First-principles data

Task: estimate the r2SCAN+rVV10 result for Y4OsBr4 (C2/c, no. 15) (temp. 600 K).
Answer: frequency below which heat is carried in 100 nm grains (50%) 37 cm-1 and frequency below which heat is carried in 100 nm grains (90%) 111 cm-1

Task: estimate the r2SCAN with HSE06 band edges result for Mg on Tm's site in TmAcWO6 (P312).
Answer: unpaired electrons outside 4f shells (charge +2) 1, unpaired electrons outside 4f shells (charge +1) 0.00, unpaired electrons outside 4f shells (charge 0) 1 and unpaired electrons outside 4f shells (charge -1) 0.00

Q: What does r2SCAN shifted to the HSE06 gap give for Ag2HfS3 (Cmce, no. 64)?
A: The refractive index at 589 nm (along a) is 3.09, the refractive index at 589 nm (along b) is 3.34 and the refractive index at 589 nm (along c) is 3.41.

Task: estimate the rVV10 result for In2GaTeSe2 (P3m1, no. 156) (ε_[11-20] = -1.6%, uniaxial) (remark: without LO-TO splitting).
Answer: highest zone-center phonon frequency 240 cm⁻¹

Task: estimate the r2SCAN+D4 result for a (100)-oriented Rb2KOCl surface (Cmcm, no. 63) (8.2 Å thick film).
Answer: surface electron affinity 0.98 eV

Q: What does r2SCAN+SOC give for holes in Bi2TeS2 (R3m) (remark: The undoped crystal's own electrons and holes change the coefficient by 10 μV/K or more up to 10¹⁸ per cm³ at 300 K, up to 10¹⁹ at 600 K and up to 10²⁰ at 900 K, and the second set's often at heavier doping and lower temperature too. Those values, of which some even have their sign reversed, hang on the gap, and on giving electrons and holes the same relaxation time. r2SCAN usually makes a gap too narrow. HSE06 gives these bands a gap of 0.31 eV)?
A: The highest power factor over relaxation time (300 K) is 9.7 ×10¹⁰ W/(m K² s), the highest power factor over relaxation time (600 K) is 33 ×10¹⁰ W/(m K² s) and the highest power factor over relaxation time (900 K) is 62 ×10¹⁰ W/(m K² s).

Task: estimate the HISS result for AgF3 (P6322).
Answer: calculated band gap 0.00 eV

Q: What does r2SCAN shifted to the HSE06 gap give for Cu2GaAlO2(AsO4)2 (P2_1, no. 4)?
A: The onset of direct absorption at 1 per μm is 4.44 eV, the calculated onset above band gap is 0.03 eV, the onset of direct absorption at 10 per μm is 4.55 eV, the direct absorption at 589 nm is 0.00 per μm and the efficiency of an ideal solar cell 0.5 μm thick by direct absorption is 0.0 %.